tetragonal HfIn2Sn (space group I-4m2, No. 119) was studied in r²SCAN+SOC, where its conventional cell volume (Z = 2) equals 179.0 Å³.
Within r²SCAN, monoclinic Nb4W2Si3Ge (space group Cm, No. 8) is found to have a conventional cell volume (40 atoms) of 620.0 Å³ and a volume per atom of 15.50 Å³.
tetragonal Ni3Cd2Al2 (space group I4/mmm, No. 139) was studied in r²SCAN, where its conventional cell volume (14 atoms) equals 194.2 Å³ and its volume per atom equals 13.87 Å³.
Within MACE-MPA-0 (machine-learned potential), monoclinic InGa3P2Sb2 (space group C2, No. 5) is found to have a conventional cell volume of 418.4 Å³, a number of formula units Z of 2 and a volume per atom of 26.15 Å³.
monoclinic NaEr(SO4)2 (space group P21/m, No. 11) was studied in r²SCAN0, where its conventional cell volume equals 296.2 Å³ and its number of formula units Z equals 2.
tetragonal CaLa2SnC (space group P4/mmm, No. 123) was studied in r²SCAN, where its conventional cell volume equals 137.0 Å³ and its number of formula units Z equals 1.
monoclinic Ag4Au5Pd (space group P2/m, No. 10) was studied in PET-OMat-S (machine-learned potential), where its conventional cell volume (Z = 1) equals 175.2 Å³ and its volume per atom equals 17.52 Å³.
monoclinic NbNi4P16 (space group C2/c, No. 15) was studied in r²SCAN, where its conventional cell volume equals 1239 Å³ and its number of atoms in the cell equals 84.
Within r²SCAN, Cs6Fe2O5 (space group C2/m) is found to have a conventional cell volume (26 atoms) of 669.5 Å³ and a volume per atom of 25.75 Å³.
tetragonal Mg2Pd4Pt2P (space group I4/mmm, No. 139) was studied in r²SCAN, where its conventional cell volume equals 288.2 Å³ and its number of atoms in the cell equals 18.
tetragonal ScTiZr6Cu4 (space group I4mm, No. 107) was studied in GGA-PBEsol, where its conventional cell volume (24 atoms) equals 435.3 Å³.
Within r²SCAN, orthorhombic LaLuAl2O6 (space group Imm2, No. 44) is found to have a conventional cell volume (20 atoms) of 209.4 Å³.
monoclinic ZrMo2S6 (space group Cm, No. 8) was studied in PBE+D3(BJ), where its conventional cell volume equals 328.7 Å³, its number of atoms in the cell equals 18 and its volume per atom equals 18.26 Å³.
Within r²SCAN, orthorhombic Lu2ScFe2Si3 (space group Cmcm, No. 63) is found to have a conventional cell volume (Z = 4) of 543.7 Å³ and a volume per atom of 16.99 Å³.
Within LDA, trigonal CdAlBr4 (space group P-3, No. 147) is found to have a conventional cell volume (12 atoms) of 345.2 Å³.
LaYH6O6 (space group P-6) was studied in SevenNet-0 (machine-learned potential), where its conventional cell volume (14 atoms) equals 135.2 Å³.
tetragonal Li4SnO4 (space group I4/m, No. 87) was studied in GGA-PBE, where its conventional cell volume equals 211.9 Å³ and its number of atoms in the cell equals 18.
Within r²SCAN, shcherbinaite (V2O5) is found to have a conventional cell volume of 178.4 Å³ and a number of atoms in the cell of 14.
Within r²SCAN, rhombohedral Sr3MgPt8 (space group R3m, No. 160) is found to have a conventional cell volume (hexagonal axes) of 692.3 Å³ and a number of atoms in the cell of 36.
Within GGA-PBEsol, tetragonal LaRuIrP2 (space group P4/nmm, No. 129) is found to have a conventional cell volume (10 atoms) of 165.6 Å³.
Within PET-OMat-S (machine-learned potential), trigonal Ag3Bi2PS6 (space group P-3m1, No. 164) is found to have a conventional cell volume (Z = 1) of 251.7 Å³.
karrooite (MgTi2O5) was studied in PET-MAD-S 1.6+D3(BJ) (machine-learned potential), where its conventional cell volume (Z = 4) equals 360.7 Å³ and its volume per atom equals 11.27 Å³.
tetragonal Pb2HfTiO6 (space group I4/mmm, No. 139) was studied in r²SCAN, where its conventional cell volume equals 261.8 Å³, its number of formula units Z equals 2 and its volume per atom equals 13.09 Å³.
Within LDA, cubic Ni2ZnSb (space group Fm-3m, No. 225) is found to have a conventional cell volume of 210.2 Å³ and a number of atoms in the cell of 16.
trigonal CuAuTe2 (space group P3m1, No. 156) was studied in HSE, where its conventional cell volume (Z = 1) equals 108.6 Å³ and its volume per atom equals 27.16 Å³.
Within GGA-PBEsol, Cs2AuSb (space group Cmcm) is found to have a conventional cell volume (Z = 4) of 646.6 Å³ and a volume per atom of 40.41 Å³.
FeB-type HfSi (space group Pnma, No. 62) was studied in GGA-PBE, where its conventional cell volume equals 137.2 Å³ and its number of atoms in the cell equals 8.
Within HSE06+D3, rhombohedral MgGe4S2 (space group R-3m, No. 166) is found to have a conventional cell volume (hexagonal axes, 21 atoms) of 443.3 Å³.
orthorhombic CuGe (space group Immm, No. 71) was studied in MACE-MPA-0 (machine-learned potential), where its conventional cell volume equals 128.5 Å³ and its number of atoms in the cell equals 8.
TlSe-type TlInSe2 was studied in LDA, where its conventional cell volume equals 416.6 Å³ and its number of formula units Z equals 4.
Within HSE, hexagonal TiZrSnC (space group P-6m2, No. 187) is found to have a conventional cell volume of 129.9 Å³ and a number of formula units Z of 2.
rock-salt PbSe (space group Fm-3m) was studied in GFN1-xTB (tight binding), where its conventional cell volume (Z = 4) equals 207.8 Å³.